Task: estimate the DFT (PBEsol) result for MgGa4 (space group I4/m).
Answer: bulk resistivity × MFP, c direction 7.350 10⁻¹⁶ Ω m²